crystal; space group; method; hull distance [meV atom⁻¹]; crystal binding energy relative to isolated atoms [eV per atom]; DOS at E_F [per eV per atom]; Sommerfeld constant without mass enhancement [mJ/(mol K²)]; crystallographic density D_x [g/cm3]
Ba₂O₆RhSc; Fm3̄m, cubic; r²SCAN; 0.0; 5.64; 0.32; 7.6; 6.42
CoNi₅Sc₆; Cmmm, orthorhombic; r²SCAN; 6; 4.78; 0.52; 14.5; 5.51